Computed values

r²SCAN with HSE06 band edges gives the point defect Mg$_{i}$ in Mg$_2$NbN$_3$ (#15) (growth conditions giving the lowest defect formation energy) (remark: further charges may be stable) a formation energy with Fermi level at valence band top (charge +2) of -0.83 eV.

r²SCAN with HSE06 band edges gives the point defect Cl$_{O}$ in fergusonite lanthanum orthoniobate (8f position, fractional coordinates 0.24, 0.47, 0.18, synthesis conditions most favouring the defect) (remark: further charges may be stable) a formation energy with Fermi level at valence band top (charge 0) of 2.07 eV and a formation energy with Fermi level at valence band top (charge -1) of 7.70 eV.

r²SCAN with HSE06 band edges predicts that the point defect Ba$_{Sr}$ in BaSr$_2$O$_3$ (#71) (growth conditions giving the lowest defect formation energy) has a formation energy with Fermi level at valence band top (charge 0) of 0.28 eV.

r²SCAN with HSE06 band edges predicts that the point defect V$_{Ni}$ in 2H-barium nickel trioxide (growth conditions giving the lowest defect formation energy) has a formation energy with Fermi level at valence band top (charge +1) of 3.52 eV, a formation energy with Fermi level at valence band top (charge 0) of 4.75 eV, a formation energy with Fermi level at valence band top (charge -1) of 6.28 eV and a formation energy with Fermi level at valence band top (charge -4) of 12.06 eV.

r²SCAN with HSE06 band edges predicts that interstitial Sb in PbSb2O6-type CaSb2O6 (P-31m) (in the growth that favours it most) (remark: further charges may be stable) has a formation energy with Fermi level at valence band top (charge +2) of -1.92 eV and a formation energy with Fermi level at valence band top (charge +1) of 0.37 eV.

r²SCAN with HSE06 band edges predicts that N on O's site in NaCa2IO6 (P21/c) (site 4e at 0.18 0.17 0.45, in equilibrium with the phases into which the crystal would decompose) has a formation energy with Fermi level at valence band top (charge +1) of 3.63 eV, a formation energy with Fermi level at valence band top (charge 0) of 5.06 eV and a formation energy with Fermi level at valence band top (charge -1) of 7.70 eV.

r²SCAN with HSE06 band edges gives Li on Mg's site in Mg2GeSe4 (Pnma) (site 4c at 0.23 0.25 0.5, in the growth that favours it most) a formation energy with Fermi level at valence band top (charge +1) of 0.63 eV, a formation energy with Fermi level at valence band top (charge 0) of 0.96 eV and a formation energy with Fermi level at valence band top (charge -1) of 1.35 eV.

r²SCAN with HSE06 band edges predicts that the point defect Mo$_{As}$ in SrAs$_2$O$_6$ (#162) (growth conditions giving the lowest defect formation energy) has a formation energy with Fermi level at valence band top (charge +1) of -1.70 eV, a formation energy with Fermi level at valence band top (charge 0) of 1.30 eV and a formation energy with Fermi level at valence band top (charge -1) of 6.45 eV.

r²SCAN with HSE06 band edges predicts that the point defect Si$_{Zn}$ in chalcopyrite zinc silicon diphosphide (#122) (growth conditions giving the lowest defect formation energy) has a formation energy with Fermi level at valence band top (charge +2) of -1.17 eV, a formation energy with Fermi level at valence band top (charge +1) of 0.13 eV, a formation energy with Fermi level at valence band top (charge 0) of 2.05 eV, a formation energy with Fermi level at valence band top (charge -1) of 4.20 eV and a formation energy with Fermi level at valence band top (charge -2) of 6.80 eV.

r²SCAN with HSE06 band edges gives the point defect Sr$_{i}$ in ordered Sr$_{0.2}$Ca$_{0.8}$O (#12) (growth conditions giving the lowest defect formation energy) (remark: further charges may be stable) a formation energy with Fermi level at valence band top (charge +1) of 3.92 eV.

r²SCAN with HSE06 band edges gives Cl on S's site in Ga2S3 (Imm2) (site 2a at 0 0 0.24, in the growth that favours it most) a formation energy with Fermi level at valence band top (charge +1) of -0.61 eV, a formation energy with Fermi level at valence band top (charge -1) of 3.12 eV, a formation energy with Fermi level at valence band top (charge -2) of 5.74 eV and a formation energy with Fermi level at valence band top (charge -3) of 8.52 eV.

r²SCAN+rVV10 with HSE06 band edges predicts that the point defect Sn$_{Bi}$ in LaBi$_3$Se$_6$ (#11) (Wyckoff site 2e at 0.6, 0.25, 0.15, growth conditions giving the lowest defect formation energy) has a formation energy with Fermi level at valence band top (charge +1) of -0.06 eV, a formation energy with Fermi level at valence band top (charge 0) of 0.53 eV and a formation energy with Fermi level at valence band top (charge -1) of 1.17 eV.

r²SCAN+rVV10 with HSE06 band edges gives the point defect N$_{O}$ in Ba$_4$Bi$_2$O (#107) (growth conditions giving the lowest defect formation energy) a formation energy with Fermi level at valence band top (charge 0) of 0.83 eV and a formation energy with Fermi level at valence band top (charge -1) of 0.84 eV.

r²SCAN with HSE06 band edges gives the point defect K$_{Ba}$ in Ba$_2$Y$_2$O$_5$ (#12) (growth conditions giving the lowest defect formation energy) a formation energy with Fermi level at valence band top (charge +1) of 0.62 eV and a formation energy with Fermi level at valence band top (charge -1) of 1.64 eV.

r²SCAN+rVV10 with HSE06 band edges predicts that the point defect V$_{Ge}$ in GeSb$_4$S$_7$ (#11) (growth conditions giving the lowest defect formation energy) has a formation energy with Fermi level at valence band top (charge +2) of 0.10 eV, a formation energy with Fermi level at valence band top (charge +1) of 1.41 eV, a formation energy with Fermi level at valence band top (charge 0) of 1.62 eV and a formation energy with Fermi level at valence band top (charge -2) of 2.19 eV.

r²SCAN+rVV10 with HSE06 band edges predicts that Zr on Pm's site in Cs3Pr2PmS6 (C2/m) (in the growth that favours it most) (remark: further charges may be stable) has a formation energy with Fermi level at valence band top (charge +1) of -1.96 eV, a formation energy with Fermi level at valence band top (charge 0) of 0.68 eV and a formation energy with Fermi level at valence band top (charge -1) of 4.10 eV.

r²SCAN with HSE06 band edges gives La on Ca's site in CaAl2O4 (P21/m) (in the growth that favours it most) (remark: further charges may be stable) a formation energy with Fermi level at valence band top (charge +1) of -3.40 eV.

r²SCAN+rVV10 with HSE06 band edges gives the point defect V$_{Se}$ in ordered Mg$_{0.5}$Cd$_{0.5}$Se (#156) (1a site at x = 0, y = 0, z = 0.63, growth conditions giving the lowest defect formation energy) a formation energy with Fermi level at valence band top (charge +2) of -0.75 eV, a formation energy with Fermi level at valence band top (charge +1) of 0.77 eV, a formation energy with Fermi level at valence band top (charge 0) of 1.31 eV, a formation energy with Fermi level at valence band top (charge -1) of 4.07 eV and a formation energy with Fermi level at valence band top (charge -2) of 6.80 eV.

r²SCAN with HSE06 band edges predicts that the point defect V$_{O}$ in ferroelectric lithium metaniobate (growth conditions giving the lowest defect formation energy) (remark: further charges may be stable) has a formation energy with Fermi level at valence band top (charge +2) of -5.62 eV and a formation energy with Fermi level at valence band top (charge +1) of -1.58 eV.

r²SCAN+rVV10 with HSE06 band edges gives V on Mg's site in Mg3ZnTe4 (P-43m) (in the growth that favours it most) a formation energy with Fermi level at valence band top (charge +3) of 0.91 eV, a formation energy with Fermi level at valence band top (charge +2) of 0.25 eV, a formation energy with Fermi level at valence band top (charge +1) of -0.02 eV, a formation energy with Fermi level at valence band top (charge 0) of 1.19 eV, a formation energy with Fermi level at valence band top (charge -1) of 3.91 eV and a formation energy with Fermi level at valence band top (charge -2) of 7.43 eV.

r²SCAN with HSE06 band edges gives the point defect V$_{K}$ in KNaSmTaO$_5$ (#129) (growth conditions giving the lowest defect formation energy) (remark: further charges may be stable) a formation energy with Fermi level at valence band top (charge 0) of 1.46 eV and a formation energy with Fermi level at valence band top (charge -1) of 2.59 eV.

r²SCAN+rVV10 with HSE06 band edges gives the point defect Sb$_{i}$ in BiSb$_3$Te$_6$ (#166) (growth conditions giving the lowest defect formation energy) (remark: further charges may be stable) a formation energy with Fermi level at valence band top (charge +3) of 1.07 eV and a formation energy with Fermi level at valence band top (charge +1) of 1.97 eV.

r²SCAN with HSE06 band edges gives La on Sr's site in SrCuSeF (P4/nmm) (in the growth that favours it most) (remark: further charges may be stable) a formation energy with Fermi level at valence band top (charge +1) of -0.31 eV.

r²SCAN+rVV10 with HSE06 band edges gives F on S's site in Ba4SeS3 (Cmmm) (site 4e at 0.25 0.25 0, in the growth that favours it most) (remark: further charges may be stable) a formation energy with Fermi level at valence band top (charge +1) of -2.09 eV and a formation energy with Fermi level at valence band top (charge 0) of 0.87 eV.

r²SCAN with HSE06 band edges predicts that the point defect Mg$_{Ga}$ in CuGaOS (#14) (growth conditions giving the lowest defect formation energy) has a formation energy with Fermi level at valence band top (charge 0) of 1.11 eV and a formation energy with Fermi level at valence band top (charge -1) of 1.24 eV.

r²SCAN with HSE06 band edges gives the point defect V$_{S}$ in Cu$_2$CdSiSeS$_3$ (#8) (2a site at x = 0.89, y = 0, z = 0.74, growth conditions giving the lowest defect formation energy) a formation energy with Fermi level at valence band top (charge +2) of 0.91 eV, a formation energy with Fermi level at valence band top (charge +1) of 2.00 eV, a formation energy with Fermi level at valence band top (charge 0) of 1.70 eV, a formation energy with Fermi level at valence band top (charge -1) of 3.73 eV and a formation energy with Fermi level at valence band top (charge -2) of 5.93 eV.

r²SCAN+rVV10 with HSE06 band edges predicts that the point defect Cu$_{i}$ in tin(II) oxide (#31) (growth conditions giving the lowest defect formation energy) (remark: further charges may be stable) has a formation energy with Fermi level at valence band top (charge 0) of 1.90 eV.

r²SCAN+rVV10 with HSE06 band edges predicts that the point defect V$_{Ge}$ in PdGeO$_4$ (#12) (in equilibrium with the host's decomposition products) has a formation energy with Fermi level at valence band top (charge -4) of 15.32 eV.

r²SCAN with HSE06 band edges predicts that the point defect F$_{O}$ in BT2 (#62) (4c site (0.1, 0.25, 0.92), most favorable growth conditions for this defect) (remark: further charges may be stable) has a formation energy with Fermi level at valence band top (charge +1) of -3.45 eV and a formation energy with Fermi level at valence band top (charge 0) of 0.38 eV.

r²SCAN with HSE06 band edges gives Mg on Zn's site in MgZnO2 (R-3m) (in the growth that favours it most) (remark: Its formation energy is below zero at every Fermi level, so either the crystal takes up this defect in bulk, or a competing phase that would limit it isn't listed) a formation energy with Fermi level at valence band top (charge 0) of -0.32 eV.

r²SCAN with HSE06 band edges gives the point defect Al$_{Mg}$ in Mg$_5$(BO$_3$)$_3$F (#62) (4c site (0.08, 0.25, 0.0), most favorable growth conditions for this defect) a formation energy with Fermi level at valence band top (charge +1) of -3.41 eV and a formation energy with Fermi level at valence band top (charge -1) of 9.28 eV.

r²SCAN with HSE06 band edges gives interstitial H in Ga2O3 (Pbcn) (in the growth that favours it most) a formation energy with Fermi level at valence band top (charge +1) of -1.42 eV and a formation energy with Fermi level at valence band top (charge 0) of 2.86 eV.